InSnSe3 (P-31m), 2D sheet, 1 ML by r2SCAN+rVV10 -> cleavage energy E_cl 0.25 J/m²
ordered W0.5Mo0.5S2 (Cmm2), 2D sheet, 4 layers thick by r2SCAN+rVV10 -> cleavage energy E_cl 0.36 J/m²
GeSbTe3 (R-3), 2D sheet, 2 layers thick by rVV10 -> cleavage energy E_cl 0.41 J/m²
PdSe6I2 (P-1), sheet, 1 layer by HSE06+D3 -> cleavage energy E_cl 0.22 J/m²
RhTeBr (C2/m), 2D sheet, 1 ML by rVV10 -> cleavage energy E_cl 0.41 J/m²
PbFAt (P4/nmm), 2D sheet, 2 layers thick by rev-vdW-DF2 -> cleavage energy E_cl 0.25 J/m²
ReSTe (P-1), sheet, 3 layers by HSE06+D3 -> cleavage energy E_cl 0.34 J/m²
TiSTe (P2/m), 2D sheet, 2 layers thick by r2SCAN+D3(BJ) -> cleavage energy E_cl 0.44 J/m²
ordered W0.4Mo0.6Se2 (Cm), 2D sheet, 2 layers thick by r2SCAN+D3(BJ) -> cleavage energy E_cl 0.48 J/m²
Bi2Se2Te (R3m), 2D sheet, 3 layers thick by rVV10 -> cleavage energy E_cl 0.46 J/m²
ZrSnS3Se (Pmn2_1), 2D sheet, 3 layers thick by PET-OMat-S+D3(BJ) (machine-learned potential) -> cleavage energy E_cl 0.37 J/m²
4H-PbI2 (P63mc), sheet, 2 layers by r2SCAN+D3(BJ) -> cleavage energy E_cl 0.17 J/m²
Li2HfCl6 (R-3), sheet, 1 layer by r2SCAN+D3(BJ)-ATM -> cleavage energy E_cl 0.16 J/m²
ZrSn2S4Se2 (C2/m), 2D sheet, 1 ML by r2SCAN+D3(BJ) -> cleavage energy E_cl 0.30 J/m²
Sb4S3Se3 (Pmc21), sheet, 2 layers by SevenNet-0+D3(BJ) (machine-learned potential) -> cleavage energy E_cl 0.54 J/m²
PbCdSn2S4 (Pm), sheet, 2 layers by rVV10 (remark: doubtful: this method may have relaxed the cell to another structure than the given one) -> cleavage energy E_cl 0.63 J/m²
TaSnPt2Se8 (Pm), 2D sheet, 1 ML by rVV10 -> cleavage energy E_cl 0.44 J/m²
Pd5SnSe2 (I4/mmm), 2D sheet, 1 ML by r2SCAN+D3(BJ) -> cleavage energy E_cl 0.66 J/m²
MnRuSe2 (P-4m2), 2D sheet, 1 ML by rVV10 -> cleavage energy E_cl 0.48 J/m²
AlPSe3 (R3), 2D sheet, 4 layers thick by rVV10 -> cleavage energy E_cl 0.40 J/m²
MnSeTe (P3m1), sheet, 3 layers by DFT-LDA -> cleavage energy E_cl 0.30 J/m²
Na2PdCl6 (R-3), 2D sheet, 2 layers thick by r2SCAN+D3(BJ) -> cleavage energy E_cl 0.25 J/m²
ordered Sr0.5Ca0.5I2 (P2/m), 2D sheet, 2 layers thick by HSE06+D3 -> cleavage energy E_cl 0.11 J/m²
PbSnS2 (P2_1/c), 2D sheet, 1 ML by r2SCAN+rVV10 -> cleavage energy E_cl 0.52 J/m²